Calculated properties

| compound | space group | method | result | measured |
|---|---|---|---|---|
| Ti2MoNi | P4/mmm | GGA-PBEsol | lowest q = 0 optical phonon frequency ν_opt (minus sign if imaginary) 115.0 cm^-1; average linear CTE at 300 K 8.388 ppm/K; CTE perpendicular to c at 300 K 9.684 ppm/K; linear thermal expansion coefficient parallel to the c axis at 300 K 5.794 ppm/K; Grüneisen parameter at 300 K 1.579; C_P(T = 300 K) 96.48 J/(mol K) | - |
| ZrSc2SrO6 | P-3m1, No. 164 | r²SCAN | lowest q = 0 optical phonon frequency ν_opt (minus sign if imaginary) 67.92 cm^-1; average linear CTE at 300 K 8.134 ppm/K; C_P(T = 300 K) 198.4 J/(mol K); entropy (298.15 K) 205.8 J/(mol K) | - |
| strontium metatantalate (SrTa2O6) | P-31m, No. 162 | GGA-PBEsol | lowest q = 0 optical phonon frequency ν_opt (minus sign if imaginary) 25.54 cm^-1; average linear CTE at 300 K 6.351 ppm/K; Grüneisen parameter at 300 K 0.754; C_P(T = 300 K) 172.53 J/(mol K); entropy (298.15 K) 202.14 J/(mol K) | - |
| diplatinum silicide (Pt2Si) | Fm-3m, No. 225 | PET-OMAD-S (machine-learned potential) | lowest q = 0 optical phonon frequency ν_opt (minus sign if imaginary) 161.9 cm^-1; average linear CTE at 300 K 8.058 ppm/K; Grüneisen parameter at 300 K 2.152; C_P(T = 300 K) 69.63 J/(mol K); entropy (298.15 K) 98.91 J/(mol K) | - |
| Al2GaAs2Sb | I-4m2, No. 119 | GGA-PBEsol | lowest q = 0 optical phonon frequency ν_opt (minus sign if imaginary) 64.07 cm^-1; average linear CTE at 300 K 4.763 ppm/K; Grüneisen parameter at 300 K 0.598; C_P(T = 300 K) 136.80 J/(mol K); entropy (298.15 K) 189.78 J/(mol K) | - |
| nisbite (nickel diantimonide) (NiSb2) | - | r²SCAN | lowest q = 0 optical phonon frequency ν_opt (minus sign if imaginary) 88.39 cm^-1; average linear CTE at 300 K 10.13 ppm/K; Grüneisen parameter at 300 K 1.541; C_P(T = 300 K) 73.14 J/(mol K); entropy (298.15 K) 108.06 J/(mol K) | - |
| AgY2Ga | Fm-3m, No. 225 | GGA-PBEsol | lowest q = 0 optical phonon frequency ν_opt (minus sign if imaginary) 77.18 cm^-1; average linear CTE at 300 K 11.45 ppm/K; Grüneisen parameter at 300 K 1.405; C_P(T = 300 K) 100.76 J/(mol K); entropy (298.15 K) 178.80 J/(mol K) | - |
| wurtzite gallium arsenide (GaAs) | - | PET-OMAD-S (machine-learned potential) | lowest q = 0 optical phonon frequency ν_opt (minus sign if imaginary) 51.49 cm^-1; average linear CTE at 300 K 3.612 ppm/K; CTE perpendicular to c at 300 K 3.883 ppm/K; linear thermal expansion coefficient parallel to the c axis at 300 K 3.070 ppm/K; Grüneisen parameter at 300 K 0.410; C_P(T = 300 K) 46.76 J/(mol K) | GaAs (F-43m): linear thermal expansion coefficient 5.7 10⁻⁶/K (rounded guide value), linear thermal expansion coefficient 5.7 10⁻⁶/K (293 to 473 K), linear thermal expansion coefficient 6.03 10⁻⁶/K (300 K), Grüneisen parameter 0.75 (high-temperature value, thermal expansion); GaAs (zincblende, F-43m): heat capacity 50.6 J/(mol K) (300 K) |